DFT results

Q: What does r²SCAN give for tetragonal MgSr2 (space group I4/mmm)?
A: The interband ε2 (3 eV) is 4.5 and the interband ε2 (5 eV) is 1.3.

Task: estimate the HSE06+D3(BJ) result for trigonal ordered ZrS1.5Te0.5 (space group P3m1).
Answer: elastic constant C33 58.23 GPa, elastic constant C44 16.68 GPa and Poisson's ratio (Hill average) 0.218

Task: estimate the r2SCAN+U result for rhombohedral PuPb2CsO6 (space group R3).
Answer: electrons per atom (filled shells, Pu 6d) 1.7, band centre from the valence band top (filled shells, Pu 6d) -3.67 eV, electrons per atom (filled shells, Pu 5f) 4.7, band centre from the valence band top (filled shells, Pu 5f) -2.13 eV, electrons per atom (filled shells, O 2p) 4.6 and band centre from the valence band top (filled shells, O 2p) -2.21 eV

Task: estimate the DD-RSH-CAM result for a Si atom occupying a Ga lattice site (Si_Ga) in rhombohedral Ga2MgSe2S2 (space group R-3m) (remark: further charges may be stable).
Answer: transition level above valence band (+1/-1) 2.70 eV and transition level below conduction band (+1/-1) 0.29 eV

Q: What does r2SCAN with HSE06 band edges give for a Ni atom occupying a Cu lattice site (Ni_Cu) in tetragonal Cu2AgPSe4 (space group I-42m) (Δμ at the growth limit of lowest defect ΔH_f)?
A: The formation energy with Fermi level at valence band top (charge +1) is 0.41 eV, the formation energy with Fermi level at valence band top (charge 0) is 0.91 eV and the formation energy with Fermi level at valence band top (charge -1) is 2.06 eV.

Task: estimate the r²SCAN result for tetragonal RhNiLaGe2 (space group I-4m2).
Answer: colour CIELAB (L*) 72, colour CIELAB (a*) -2, colour CIELAB (b*) 1 and colour CIELAB (C*) 2

Q: What does r²SCAN give for rhombohedral Ga8Pt6Ge (space group R-3)?
A: The reflectance (450 nm) is 53 %, the reflectance (550 nm) is 59 %, the reflectance (633 nm) is 55 % and the reflectance (650 nm) is 55 %.

Q: What does PET-MAD-S 1.6 (machine-learned potential) give for tetragonal InBaSiF (space group P4/nmm)?
A: The lowest optical phonon at the zone centre (negative if imaginary) is 54.05 cm⁻¹.